First-principles data

r2SCAN+U+rVV10 run on I₇MnTl₄ [P2₁/m] finished: band centre from the Fermi level (filled shells, I 5p) = -1.95 eV
DFT (r2SCAN) run on CuEuP [P6₃/mmc] finished: band centre from the Fermi level (filled shells, P 3p) = -3.39 eV
DFT (r2SCAN) run on Li3CmBi2 [P-3m1] finished: band centre from the Fermi level (filled shells, Bi 6p) = -2.50 eV
r2SCAN+rVV10 run on As₂Bi₃TeY₆ [C2/m] finished: band centre from the Fermi level (filled shells, As 4s) = -11.09 eV, electrons per atom (filled shells, As 4p) = 4.0, band centre from the Fermi level (filled shells, As 4p) = -3.07 eV, electrons per atom (filled shells, Te 5s) = 1.6, band centre from the Fermi level (filled shells, Te 5s) = -12.65 eV, electrons per atom (filled shells, Te 5p) = 4.5
DFT (r2SCAN) run on ordered Y₃SiSe₀.₅S₁.₅ [C2/m] finished: band centre from the Fermi level (filled shells, S 3p) = -4.98 eV
DFT (r2SCAN) run on As₄HfScZr₂ [P2/m] finished: band centre from the Fermi level (filled shells, As 4s) = -11.94 eV, electrons per atom (filled shells, As 4p) = 3.9, band centre from the Fermi level (filled shells, As 4p) = -3.97 eV
DFT (r2SCAN) run on LaSc₄Se₆ [Cmcm] finished: band centre from the Fermi level (filled shells, Se 4p) = -4.52 eV
DFT (r2SCAN) run on AsP₃S₄Y₈ [R3̄m] finished: band centre from the Fermi level (filled shells, P 3p) = -3.39 eV, electrons per atom (filled shells, S 3p) = 4.7, band centre from the Fermi level (filled shells, S 3p) = -5.19 eV
r2SCAN+rVV10 run on AuBa₂S₅U [Cmc2₁] finished: band centre from the Fermi level (filled shells, U 5f) = -1.19 eV, electrons per atom (filled shells, S 3p) = 4.8, band centre from the Fermi level (filled shells, S 3p) = -2.60 eV
DFT (r2SCAN) run on CGe₁₂Y₂₀ [P2/m] finished: band centre from the Fermi level (filled shells, C 2p) = -2.05 eV
r2SCAN+rVV10 run on BiLa₄PTe₂ [P2/m] finished: band centre from the Fermi level (filled shells, Te 5p) = -3.65 eV
DFT (r2SCAN) run on Ag₃F₁₂Mg₄ [Im3̄] finished: band centre from the Fermi level (filled shells, Ag 4d) = -1.65 eV, electrons per atom (filled shells, F 2p) = 5.8, band centre from the Fermi level (filled shells, F 2p) = -3.84 eV